DFT results

Task: estimate the r²SCAN+U result for FePO4·H2O (C2/c, #15).
Answer: electron density of states mass 19 m_e, effective density of conduction states at 300 K 2.1e+21 per cm³, distance to the next conduction band of its spin 0.00 eV, hole mass 2.6 m_e, hole density of states mass 2.6 m_e and effective density of valence states at 300 K 1.1e+20 per cm³

Q: What does hybrid DFT (HSE06) give for GaF3 (R-3c)?
A: The computed least direct gap is 7.77 eV.
In the lab, it shows a band gap of 9.8 eV.

Q: What does r²SCAN+U give for KPuSn2Cl8 (P-1, #2)?
A: The mean Bader charge (K) is 0.88 e, the mean Bader charge (Pu) is 2.08 e, the mean Bader charge (Sn) is 1.35 e and the mean Bader charge (Cl) is -0.71 e.

Q: What does DFT (r2SCAN) give for Y3Zn8In (R3m, #160)?
A: The plasma frequency is 3.53 eV, the rms Fermi velocity is 4.14 ×10⁵ m/s, the resistivity times mean free path is 18.0 ×10⁻¹⁶ Ω m², the lowest plasma frequency is 2.50 eV, the highest plasma frequency is 3.95 eV and the resistivity times mean free path along best axis is 14.9 ×10⁻¹⁶ Ω m².

Task: estimate the DFT (r2SCAN) result for Ti4Ru3Cu (Pmmm).
Answer: resistivity times mean free path along worst axis 19.5 ×10⁻¹⁶ Ω m²

Q: What does r²SCAN+rVV10 give for the Mössbauer hyperfine parameters of 237Np in Rb3NaNp3S8 (R-3m, #166)?
A: The isomer shift against NpAl2 (Np) is -3 mm/s.

Task: estimate the DFT (r2SCAN) result for PtCu2Zn8 (Imm2, #44).
Answer: states at the Fermi level per eV per atom of its element (Pt 5d) 0.17, states at the Fermi level per eV per atom of its element (Cu 3d) 0.068 and states at the Fermi level per eV per atom of its element (Zn 3d) 0.006

Q: What does LAK give for aluminum arsenide (AlAs)?
A: The elastic constant C33 is 117 GPa, the elastic constant C44 is 60.6 GPa and the elastic constant C66 is 60.6 GPa.
Measurements on AlAs (F-43m) find a C44 of 57.2 GPa (zinc blende, 300 K).

Task: estimate the DFT (r2SCAN) result for Mg3Ga3Sn (Cmmm).
Answer: permittivity at 633 nm (ε1) -26 and permittivity at 633 nm (ε2) 18

Q: What does DFT (r2SCAN) give for Ce2OsRhAs2O2 (P-4m2, #115)?
A: The nearest neighbours (Ce–O) is 2.36 Å, the nearest neighbours (Os–As) is 2.43 Å and the nearest neighbours (Rh–As) is 2.43 Å.

Q: What does r²SCAN with HSE06 band edges give for a Sr antisite on the Y site (Sr_Y) in CaFe2O4-type strontium yttrium oxide (direct coordinates 0.08 0.25 0.39, Wyckoff symbol 4c) (remark: further charges may be stable)?
A: The unpaired electrons (charge 0) is 1 and the unpaired electrons (charge -1) is 0.00.

Q: What does G0W0@HSE06 with spin-orbit coupling give for half-Heusler LaPdBi?
A: The inversion energy by G0W0 (negative if inverted) is 0.73 eV and the margin of the class by G0W0 is 0.73 eV.

Task: estimate the hybrid DFT (HSE06) result for Ba2Zn (I4/mcm, #140).
Answer: density of states within about 0.2 eV of the Fermi level 0.997 states/eV per atom, shear modulus (Hill average) 4.76 GPa, Young's modulus (Hill average) 12.75 GPa, elastic constant C11 26.64 GPa, elastic constant C12 8.74 GPa and elastic constant C13 5.16 GPa

Task: estimate the hybrid DFT (HSE06) result for a pair made of a substitutional Zr impurity at the Al site and a substitutional Zr impurity at the Al site (Zr_Al–Zr_Al) in aluminum nitride (AlN).
Answer: binding energy (positive if they attract) (Zr_Al(+1) + Zr_Al(+1) → Zr_Al–Zr_Al(+2)) -0.55 eV, binding energy (positive if they attract) (Zr_Al(0) + Zr_Al(+1) → Zr_Al–Zr_Al(+1)) 0.58 eV, binding energy (positive if they attract) (Zr_Al(0) + Zr_Al(0) → Zr_Al–Zr_Al(0)) 1.12 eV, binding energy (positive if they attract) (Zr_Al(-1) + Zr_Al(0) → Zr_Al–Zr_Al(-1)) 1.59 eV and binding energy (positive if they attract) (Zr_Al(-1) + Zr_Al(-1) → Zr_Al–Zr_Al(-2)) 1.34 eV

Q: What does DFT (r2SCAN) give for cesium lanthanum double tungstate (CsLaW2O8) (C2/c, #15)?
A: The computed least direct gap is 4.24 eV and the computed band gap with spin-orbit coupling is 4.17 eV.

Task: estimate the hybrid DFT (HSE06) result for Ba2Au3P3 (Immm, #71).
Answer: volume 22.8 Å³ per atom